Calculated properties

In₃P₂Sb (C222₁, No. 20) / PET-OMAD-S (machine-learned potential) / volume of the conventional unit cell (24 atoms): 674.9 Å³
TiPtCuAu intermetallic (I4̄m2, No. 119) / r²SCAN / unit cell volume (8 atoms): 119.4 Å³
B32 CdLi / PET-MAD-S 1.6 (machine-learned potential) / cell volume: 296.6 Å³ / number of atoms in the cell: 16
Cu₂ZnO₂ (copper zinc oxide) (Pca2₁, No. 29) / r²SCAN / unit cell volume (80 atoms): 975.2 Å³
Mg₆SnZnSe₈ (magnesium tin zinc selenide) (C2/m, No. 12) / GGA-PBE / volume of the unit cell (32 atoms): 692.5 Å³
Ti3FeCoZn (I4/mmm) / r²SCAN (remark: doubtful) / volume of the unit cell (24 atoms): 336.7 Å³
CoPt₂Cu intermetallic (P4/mmm, No. 123) / r²SCAN / unit cell volume: 53.58 Å³ / number of atoms in the cell: 4
NbFe₂Ni₉ intermetallic (P4/mmm, No. 123) / r²SCAN / unit cell volume: 135.1 Å³ / number of atoms in the cell: 12
PbLu₂Te₄ (lead lutetium telluride) (P2/m, No. 10) / r2SCAN+rVV10 / volume of the unit cell (7 atoms): 238.6 Å³
Fe₂Pd₃Pt₃ intermetallic (Fmmm, No. 69) / GGA-PBEsol / unit cell volume (Z = 4): 452.3 Å³
thallium tetrafluoroaluminate (P4/mmm, No. 123) / HSE / unit cell volume: 86.46 Å³ / number of atoms in the cell: 6 / volume per atom: 14.41 Å³
MgLaScIn intermetallic (Imm2, No. 44) / SG4 / unit cell volume (8 atoms): 205.9 Å³